Simulation summary

MACE-MPA-0 (machine-learned potential) predicts that Au6Pd2Sn3Sb (gold palladium tin antimonide) in No. 25 has a unit cell volume (Z = 1) of 275.6 Å³.

r2SCAN+D3(BJ)-ATM+SOC predicts that baddeleyite-type TaNO has a volume of the unit cell (Z = 4) of 127.3 Å³ and a volume per atom of 10.60 Å³.

r2SCAN+rVV10 predicts that Sc2S (scandium sulfide) in No. 164 has a volume of the conventional unit cell of 61.59 Å³ and a number of formula units Z of 1.

HSE06 gives Ag3Pt5 intermetallic in No. 38 a unit cell volume of 255.0 Å³, a number of atoms in the cell of 16 and a volume per atom of 15.94 Å³.